With r²SCAN, we obtain for ordered BeZn1.5Cd0.5SeSTe in P1, #1 an average bond length from S to its 4 closest atoms of 2.325 Å.